Simulation summary

| compound | symmetry | system | method | result |
|---|---|---|---|---|
| rhombohedral NaTiSe<sub>2</sub> | R-3m | - | LAK | density of states within about 0.2 eV of the Fermi level 0.325 states/eV per atom; mean Fermi velocity 2.445 10⁵ m/s; spin polarisation near the Fermi level 89.43 %; largest spin moment on one atom 0.850 μB |
| Zn4TeS3 | I-42m | start: r²SCAN | G0W0@r2SCAN | least direct gap by G0W0 from r2SCAN 3.08 eV; excess of the least direct gap over the band gap by G0W0 from r2SCAN 0.00 eV |
| hexagonal HfCoNiH<sub>6</sub> | P-6m2 | - | the learned potential PET-OMATPES, at its own relaxed structure and not DFT's | volume in a learned potential, at its own relaxed structure 6.53 Å³ per atom; formation energy in a learned potential, at its own relaxed structures -0.121 eV per atom; energy above rivals in a learned potential, at its own relaxed structures 120 meV per atom |
| Na2Co5O10 | P-1 | - | r2SCAN+U | net moment 0.0 μB/atom |